Calculated properties

PtSTe (C2/m), neutral S-on-Pt antisite, 36-atom cell by r2SCAN meta-GGA -> density of states within about 0.4 eV of the Fermi energy 0.254 states/eV per atom
Hf4ZrTiN2 (#65), 1 + 1 superlattice by OFR2 -> density of states within about 0.4 eV of the Fermi energy 0.599 states/eV per atom
BaIrCoB2 (#119) by DFT (PBEsol) (remark: doubtful: it relaxed to a cell whose proportions differ from the given one's by over 8%) -> density of states within about 0.4 eV of the Fermi energy 0.377 states/eV per atom, highest Γ-point phonon frequency of the simulation cell 783.9 cm^-1
Sc5Ge3 (P63/mcm), +3% biaxial strain in the (0001) plane, other dimensions held by DFT-LDA (remark: doubtful: the average over energy may be far from the value at the Fermi level itself, and can even change the other way) -> density of states within about 0.4 eV of the Fermi energy 0.796 states/eV per atom
SrAuSb (#38) by SOGGA11 -> density of states within about 0.4 eV of the Fermi energy 0.253 states/eV per atom
BaAg2Sb2 (I4/mmm) by DFT (PBEsol) -> density of states within about 0.4 eV of the Fermi energy 0.379 states/eV per atom
W6Cu7 (#166) by HSEsol -> density of states within about 0.4 eV of the Fermi energy 0.483 states/eV per atom
Nb3AlN2 (#194), -3% biaxial strain in the (0001) plane, other dimensions held by DFT (PBEsol) -> density of states within about 0.4 eV of the Fermi energy 0.597 states/eV per atom, E_strained − E_unstrained 39.67 meV per atom, average in-plane stress (tensile positive) -16.82 GPa
Ta2AlGaB2 (#6) by HSE06 hybrid DFT -> density of states within about 0.4 eV of the Fermi energy 0.268 states/eV per atom, highest Γ-point phonon frequency of the simulation cell 850.0 cm^-1, enthalpy of mixing ΔH_mix from the Cmcm end members TaAlB and TaGaB -3.447 meV per atom
312 MAX phase Zr3C2Sn by r²SCAN+SOC -> density of states within about 0.4 eV of the Fermi energy 0.264 states/eV per atom
AuCu3-type LuGa3, on the lattice of UGa3 by r2SCAN meta-GGA -> density of states within about 0.4 eV of the Fermi energy 0.389 states/eV per atom, highest Γ-point phonon frequency of the simulation cell 173.8 cm^-1
Ir5GaAl4 (#123), Ga_Al^× (site 2 of 2), 40-atom cell by HSE12s -> density of states within about 0.4 eV of the Fermi energy 0.265 states/eV per atom
Y3Pd8Au (#8), Ag_Pd (site 4 of 4), 1 in 24 by r2SCAN meta-GGA (remark: doubtful: the cells may differ in a second way, such as a distortion that only some of them made, so their differences needn't come from the stated change) -> density of states within about 0.4 eV of the Fermi energy 0.412 states/eV per atom
Ag12Al5In (#189) by HSE06 hybrid DFT -> density of states within about 0.4 eV of the Fermi energy 0.244 states/eV per atom
HfTa2Si2 (#127), Si_Hf^×, 40-atom cell by r2SCAN meta-GGA -> density of states within about 0.4 eV of the Fermi energy 0.298 states/eV per atom
Sc3Ir2Co (P-3m1) by DFT-LDA -> density of states within about 0.4 eV of the Fermi energy 0.400 states/eV per atom, max. atomic spin moment ms 0.018 Bohr magnetons
TiRe3S5Te3 (#156) by HSE06+D3(BJ) -> density of states within about 0.4 eV of the Fermi energy 0.531 states/eV per atom
CaRuCoSi2 (#119), Pt_Co, 1 in 5 by r²SCAN-L -> density of states within about 0.4 eV of the Fermi energy 0.459 states/eV per atom
Ni5InTe (#123), V_In^×, 28-atom cell by HSE06 hybrid DFT -> density of states within about 0.4 eV of the Fermi energy 0.316 states/eV per atom
Au14AgAl (P4/mmm), neutral Al-on-Au antisite (site 3 of 5), 32-atom cell by HSE06 hybrid DFT -> density of states within about 0.4 eV of the Fermi energy 0.241 states/eV per atom
TaW3MoN5 (#156) by r2SCAN meta-GGA -> density of states within about 0.4 eV of the Fermi energy 0.442 states/eV per atom
InGaAl2Sb3As (#8) by OFR2 -> density of states within about 0.4 eV of the Fermi energy 0.457 states/eV per atom
Ti2Rh9Zn (#123) by DFT (PBEsol) -> density of states within about 0.4 eV of the Fermi energy 0.922 states/eV per atom
V3As2 (#83) by DFT (PBEsol) -> density of states within about 0.4 eV of the Fermi energy 0.817 states/eV per atom, near-EF spin polarization 9.86 %, max. atomic spin moment ms 0.896 Bohr magnetons